{"compound": "ZrTaN3", "space_group": "Ibca", "method": "r2SCAN", "bulk elastic modulus [GPa]": 258}
{"compound": "TaPd7", "space_group": "I4/mmm", "method": "r2SCAN", "bulk elastic modulus [GPa]": 198}
{"compound": "Mn3Co4Ge", "space_group": "R-3m", "method": "r2SCAN", "bulk elastic modulus [GPa]": 208}
{"compound": "La5In2Ge", "space_group": "Pbam", "method": "r2SCAN", "bulk elastic modulus [GPa]": 43}
{"compound": "Cu4 In1 Y5", "space_group": "P4/mmm, #123", "method": "r2SCAN", "bulk elastic modulus [GPa]": 72}
{"compound": "In1 Na1 Sb4 Sn2", "space_group": "I-4, #82", "method": "r2SCAN", "bulk elastic modulus [GPa]": 35}
{"compound": "beta-lanthanum pentaborate", "method": "r2SCAN", "bulk elastic modulus [GPa]": 96}
{"compound": "ordered Cd0.6Hg0.4S0.4Te0.6", "space_group": "R3m, #160", "method": "Stillinger-Weber (force field)", "bulk elastic modulus [GPa]": 49}
{"compound": "Au1 Sn1 Sr1 Zn2", "space_group": "I4mm, #107", "method": "r2SCAN", "bulk elastic modulus [GPa]": 64}
{"compound": "Cu1 La1 S2", "space_group": "P21/c, #14", "method": "r2SCAN", "bulk elastic modulus [GPa]": 71}
{"compound": "O13 Sr5 V3", "space_group": "P63/m, #176", "method": "r2SCAN", "bulk elastic modulus [GPa]": 74}
{"compound": "As1 C2 Hf4 Sb1", "space_group": "P-6m2, #187", "method": "r2SCAN", "bulk elastic modulus [GPa]": 165}
{"compound": "Fe1 Ga1 Ru1 Ta1", "space_group": "F-43m, #216", "method": "r2SCAN", "bulk elastic modulus [GPa]": 250}
{"compound": "nickel oxalate", "space_group": "P21/c, #14", "method": "r2SCAN+U", "bulk elastic modulus [GPa]": 69}
{"compound": "Mg1 Pt9 Ta2", "space_group": "P4/mmm, #123", "method": "r2SCAN", "bulk elastic modulus [GPa]": 247}
{"compound": "C1 V3", "space_group": "C2221, #20", "method": "r2SCAN", "bulk elastic modulus [GPa]": 228}
{"compound": "O4 Ti2 V1", "space_group": "C2/m, #12", "method": "r2SCAN+U", "bulk elastic modulus [GPa]": 148}
{"compound": "Al1 La1 Pt4", "space_group": "Cmmm, #65", "method": "r2SCAN", "bulk elastic modulus [GPa]": 173}
{"compound": "wurtzite cadmium telluride", "method": "PBEsol", "bulk elastic modulus [GPa]": 42, "measured": "CdTe (zincblende, F-43m): bulk modulus = 42.5 GPa (ultrasonic)"}
{"compound": "Mo4 Nb5 Ta2", "space_group": "C2/m, #12", "method": "r2SCAN", "bulk elastic modulus [GPa]": 213}
{"compound": "Bi2 Se6 Sn3", "space_group": "R-3m, #166", "method": "r2SCAN+rVV10", "bulk elastic modulus [GPa]": 41}
{"compound": "NaAgAl2(CO3)2(OH)4", "space_group": "C2/m, #12", "method": "r2SCAN", "bulk elastic modulus [GPa]": 64}
{"compound": "La2 N4 Sr3", "space_group": "C2/m, #12", "method": "r2SCAN", "bulk elastic modulus [GPa]": 50}
{"compound": "B1 C5 Li2", "space_group": "Cmcm, #63", "method": "r2SCAN", "bulk elastic modulus [GPa]": 175}